Task: estimate the DFT-PBEsol result for monoclinic In2NiAgAu2 (#5) (biaxially strained by +3% in the (010) plane).
Answer: lowest Γ-point phonon frequency excluding acoustic modes (imaginary reported as negative) 35.65 1/cm

Q: What does DFT-r2SCAN give for Ir-193 Moessbauer spectrometry of tetragonal IrRhCo2Ti2Si2 (#115)?
A: The isomer shift at Ir nuclei with respect to a metallic Ir absorber is 0.76 mm/s.

Task: estimate the r2SCAN+U result for monoclinic Na2MnCO7P (#11).
Answer: magnetic moment 0.3 μB per atom

Task: estimate the r2SCAN+rVV10 result for glassy Si31.7Al4.7O49.6N14 (remark: a learned potential made the glass; this method failed its lab check; its conductivities tend to be low).
Answer: Allen-Feldman thermal conductivity at 600 K 1.23 W/m·K